Simulation summary

## LaGaSb2 [C2221, no. 20]
r²SCAN results
principal component of the electric field gradient at the gallium nucleus: -6.19 10²¹ V/m²
Ga quadrupolar asymmetry parameter η_Q: 0.27
pure quadrupole resonance frequency of ⁶⁹Ga: 12.97 MHz
Ga-69 QCC: 25.61 MHz